Task: estimate the r²SCAN result for CaMnOSe (Cmc21).
Answer: root-mean-square displacement of oxygen atoms along a at 298 K 0.100 Å, √⟨u_b²⟩ of O at 298 K 0.097 Å, root-mean-square displacement of oxygen along the c axis at 298 K 0.097 Å, root-mean-square displacement of selenium atoms along a at 298 K 0.095 Å, √⟨u_b²⟩ of Se at 298 K 0.110 Å and root-mean-square displacement of selenium along the c axis at 298 K 0.093 Å

Q: What does r²SCAN give for LaMgCuGa (F-43m, no. 216)?
A: The unscreened free-carrier plasma energy ħω_p is 4.93 eV, the lowest plasmon energy is 12.39 eV, the interband transition threshold is 0.31 eV, the Q_LSP (−ε′/ε″) at 633 nm is 0.38, the absorptance averaged over the solar spectrum in the opaque limit is 41 % and the daylight transmittance of a 10 nm film is 25 %.

Q: What does r2SCAN+rVV10 give for C4H12N4O7Zn (P-1)?
A: The Zn 3d PDOS per atom integrated over occupied states is 10, the band center ε_3d − E_VBM of occupied Zn states is -4.38 eV, the C 2p PDOS per atom integrated over occupied states is 2.8, the band center ε_2p − E_VBM of occupied C states is -4.81 eV, the O 2p PDOS per atom integrated over occupied states is 4.5 and the band center ε_2p − E_VBM of occupied O states is -3.31 eV.

Task: estimate the r2SCAN+rVV10 with HSE06 band edges result for CaMg2Sb2 (0001) deposited on rhombohedral BaTiO3 (11-20).
Answer: VBO (CaMg2Sb2 − BaTiO3) 3.72 eV and CBO (CaMg2Sb2 − BaTiO3) 1.22 eV

Task: estimate the r²SCAN result for Sr3NbO6 (P21/c).
Answer: main component V_zz of the EFG tensor at Nb -4.23 ×10²¹ V/m², EFG asymmetry (Nb) 0.83, unsigned quadrupole coupling constant (QCC) of Nb 32.8 MHz and highest zero-field quadrupole resonance frequency of the Nb nuclei 5.14 MHz

Q: What does r2SCAN+rVV10 shifted to the HSE06 gap give for VSeI (I-4m2, no. 119)?
A: The calculated onset energy in excess of the band gap E_g is 0.00 eV, the direct-transition absorption onset at α = 10 × 10⁴ cm⁻¹ is 1.73 eV, the α_direct at λ = 589 nm is 12 per μm and the η_max of an ideal 0.5 μm thick solar cell (direct transitions only) is 32.0 %.

Q: What does r2SCAN+U give for CsFeScF6 (C2, no. 5)?
A: The calculated smallest direct gap is 3.45 eV.

Task: estimate the r2SCAN + SOC result for electrons in olivine-type Mg2SiS4.
Answer: largest ratio of power factor to scattering time at 600 K 16 ×10¹⁰ W/(m K² s) and largest ratio of power factor to scattering time at 900 K 30 ×10¹⁰ W/(m K² s)

Task: estimate the r²SCAN result for LaNiAgGe2 (I-4m2, no. 119).
Answer: formation energy per atom -0.52 eV per atom

Task: estimate the HSE result for LiSbS2 (C2/c).
Answer: calculated smallest direct gap 1.00 eV, calculated band gap in the presence of spin-orbit coupling 0.89 eV and calculated spin-orbit-corrected direct band-gap energy 0.91 eV

Task: estimate the r²SCAN result for La2NiGeN (P2_1/m, no. 11).
Answer: unscreened free-carrier plasma energy ħω_p 2.24 eV, minimum unscreened plasma energy over polarizations 1.12 eV, lowest plasmon energy 12.82 eV, absorptance averaged over the solar spectrum in the opaque limit 57 %, daylight transmittance of a 10 nm film 37 % and spectral extent of optical hyperbolicity 0.00 eV

Task: estimate the r²SCAN result for Al2N (P3m1, no. 156).
Answer: net magnetization 0.00 Bohr magnetons per atom

Task: estimate the r²SCAN result for TiV2Ga2 (P4/mbm, no. 127).
Answer: Ti 3d contribution to N(E_F) in states per eV per Ti atom 0.76, V 3d contribution to N(E_F) in states per eV per V atom 0.69, Ga 4s contribution to N(E_F) in states per eV per Ga atom 0.009 and Ga 4p contribution to N(E_F) in states per eV per Ga atom 0.095

Task: estimate the r²SCAN result for ZnRhF6 (P-31c, no. 163).
Answer: rms atomic displacement of zinc per Cartesian direction at 0 K 0.045 Å, rms atomic displacement of rhodium per Cartesian direction at 0 K 0.034 Å and rms atomic displacement of fluorine per Cartesian direction at 0 K 0.064 Å

Q: What does r2SCAN+rVV10 give for Cs2K3CuAs2 (P6_3/mmc, no. 194)?
A: The unsigned quadrupole coupling constant (QCC) of Cu is 45.8 MHz, the highest zero-field quadrupole resonance frequency of the Cu nuclei is 22.9 MHz, the main component V_zz of the EFG tensor at As is -0.39 ×10²¹ V/m², the EFG asymmetry (As) is 0.00, the unsigned quadrupole coupling constant (QCC) of As is 2.93 MHz and the highest zero-field quadrupole resonance frequency of the As nuclei is 1.46 MHz.

Q: What does r2SCAN+rVV10 give for RbKAu4As2 (I-4, no. 82)?
A: The E_hull is 108 meV atom⁻¹, the cohesive energy (E_coh) is 3.16 eV per atom, the crystal density is 6.96 g cm⁻³ and the formation energy with SOC is -0.257 eV per atom.